Computed values

CdHgMg2Se4 (I-42m, No. 121) was studied in HSE06, where its optical permittivity ε_opt equals 5.59, its index of refraction equals 2.36, its linear birefringence equals 0.031, its normal-incidence reflectance below the band gap equals 0.164 and its electronic polarizability volume equals 31.5 Å³ per formula unit.